{"formula": "RbCaBr₂I", "sg": "Pmma, #51", "xc": "r²SCAN+D4", "unit cell volume (10 atoms) [Å³]": 393.6}
{"formula": "Nb₃Rh", "sg": "Pm3̄n, #223", "xc": "vdW-DF-cx", "cell volume V (8 atoms) [Å³]": 134.3, "volume per atom [Å³]": 16.79}
{"formula": "ordered Si₀.₅Ge₀.₅", "sg": "P6₃/mmc, #194", "xc": "PBEsol", "cell volume V [Å³]": 169.8, "number of atoms in the cell": 8}
{"formula": "NiCuCl₆", "sg": "R3̄, #148", "xc": "SevenNet-0 (machine-learned potential)", "unit cell volume (hexagonal axes) [Å³]": 516.6, "number of formula units Z": 3, "volume per atom [Å³]": 21.53}
{"formula": "CaMn2As2", "sg": "I4/mmm", "xc": "r2SCAN", "volume of the conventional unit cell (Z = 2) [Å³]": 204.4, "volume per atom [Å³]": 20.44}
{"formula": "Fr2K4I4BrCl", "sg": "Cm", "xc": "PBEsol", "conventional cell volume [Å³]": 1057, "number of formula units Z": 2, "volume per atom [Å³]": 44.04}
{"formula": "CaAsO₃", "sg": "R3̄, #148", "xc": "r²SCAN+D3(BJ)", "conventional cell volume (hexagonal axes, 30 atoms) [Å³]": 341.9}
{"formula": "Li₄TiO₄", "sg": "Cmcm, #63", "xc": "PBE", "conventional cell volume [Å³]": 366.1, "number of atoms in the cell": 36}
{"formula": "Mg₂AgSn", "sg": "P2₁/m, #11", "xc": "r2SCAN", "cell volume (Z = 2) [Å³]": 170.2}
{"formula": "TiWO₄", "sg": "I4̄m2, #119", "xc": "PET-MAD-S 1.6 (machine-learned potential)", "unit cell volume [Å³]": 133.4, "number of formula units Z": 2}
{"formula": "KTiTe₂", "sg": "R3̄m, #166", "xc": "r2SCAN", "conventional cell volume (hexagonal axes, 12 atoms) [Å³]": 364.3}
{"formula": "MgIn2SiO6", "sg": "R-3", "xc": "r2SCAN", "volume of the unit cell (hexagonal axes, Z = 3) [Å³]": 306.3}
{"formula": "KAg₂PO₄", "sg": "I4̄2m, #121", "xc": "SevenNet-l3i5 (machine-learned potential)", "volume of the conventional unit cell [Å³]": 241.7, "number of formula units Z": 2}
{"formula": "Nb5BeSi2", "sg": "I4/mcm", "xc": "PBEsol", "volume of the conventional unit cell (32 atoms) [Å³]": 488.3, "volume per atom [Å³]": 15.26}
{"formula": "NpO₃", "sg": "R3̄c, #167", "xc": "r2SCAN", "volume of the unit cell (hexagonal axes, Z = 6) [Å³]": 404.6, "volume per atom [Å³]": 16.86}
{"formula": "LaScNpO₆", "sg": "P3̄1c, #163", "xc": "r²SCAN+U", "conventional cell volume (18 atoms) [Å³]": 270.0, "volume per atom [Å³]": 15.00}
{"formula": "Nb₂TaRh", "sg": "P4/mmm, #123", "xc": "PET-OMat-S (machine-learned potential)", "unit cell volume (Z = 1) [Å³]": 69.08}
{"formula": "CaZn₃Ga₂", "sg": "Cmmm, #65", "xc": "r2SCAN", "unit-cell volume [Å³]": 215.0, "number of atoms in the cell": 12}
{"formula": "Cs2TlH2", "sg": "R-3m", "xc": "r2SCAN", "cell volume (hexagonal axes, Z = 12) [Å³]": 2152}
{"formula": "Cd₂HgZn₃Se₆", "sg": "P3m1, #156", "xc": "PBEsol", "conventional cell volume [Å³]": 303.0, "number of atoms in the cell": 12, "volume per atom [Å³]": 25.25}
{"formula": "Heusler Ni2HfAl", "sg": "Fm-3m", "xc": "vdW-DF3-opt2", "unit cell volume [Å³]": 221.4, "number of atoms in the cell": 16, "volume per atom [Å³]": 13.84}
{"formula": "ZnAl₂SnN₄", "sg": "I4̄2m, #121", "xc": "optPBE-vdW", "cell volume (Z = 2) [Å³]": 195.8}
{"formula": "CuF₂", "sg": "Pbca, #61", "xc": "r2SCAN", "volume of the unit cell (12 atoms) [Å³]": 131.6}
{"formula": "Nb₄Mn₆NiBe", "sg": "P3̄m1, #164", "xc": "PBEsol", "unit cell volume (12 atoms) [Å³]": 149.5, "volume per atom [Å³]": 12.46}